r2SCAN meta-GGA run on alpha-dipotassium carbonate finished: volume of the conventional unit cell (Z = 2) = 194.9 Å³
DFT (PBEsol) run on Sr6In2GaSi3 (C2) finished: unit cell volume (24 atoms) = 722.6 Å³
r2SCAN+SOC run on IrRu₃ (Cmmm, orthorhombic) finished: volume of the conventional unit cell (8 atoms) = 109.6 Å³
r2SCAN meta-GGA run on HoTi₃Sn (P4/nmm, tetragonal) finished: unit cell volume (Z = 2) = 211.3 Å³
WC run on CaAl2Si2 (P-3m1) finished: unit cell volume = 103.8 Å³, number of atoms in the cell = 5
r2SCAN meta-GGA run on In2Sb4O8BrCl (I4/mmm) finished: unit cell volume = 495.2 Å³, number of formula units Z = 2
r2SCAN meta-GGA run on ordered Hf₀.₅Zr₁.₅O₃S (Pcca, orthorhombic) finished: cell volume = 597.1 Å³, number of atoms in the cell = 48, volume per atom = 12.44 Å³
PET-OMat-S (machine-learned potential) run on wolframite nickel tungstate finished: unit-cell volume (Z = 2) = 134.5 Å³, volume per atom = 11.21 Å³
DFT (PBEsol) run on MnHfSi (P6₃/mmc, hexagonal) (remark: doubtful) finished: conventional cell volume = 87.08 Å³, number of atoms in the cell = 6
r2SCAN meta-GGA run on SrHOBr (P3m1, trigonal) finished: unit cell volume (Z = 1) = 77.96 Å³, volume per atom = 19.49 Å³
r2SCAN meta-GGA run on Sc3HfN (R-3m) finished: cell volume V (hexagonal axes, 60 atoms) = 1135 Å³
DFT (PBEsol) run on InGaScAlO₆ (Cm, monoclinic) finished: cell volume = 236.2 Å³, number of atoms in the cell = 20